Calculated properties

[GFN1-xTB (tight binding)] Ti4WC5 (R-3m): cell volume V (hexagonal axes) = 285.9 Å³, number of atoms in the cell = 30, volume per atom = 9.530 Å³
[HSE06] CdZnGe₂P₄ (I-4, No. 82): unit cell volume = 340.5 Å³, number of formula units Z = 2, volume per atom = 21.28 Å³